Calculated properties

- α-titanium monoxide: r2SCAN unit cell volume (20 atoms) 215.0 Å³
- Mn2Al3Si2 in Cm: r2SCAN volume of the unit cell 184.5 Å³, number of formula units Z 2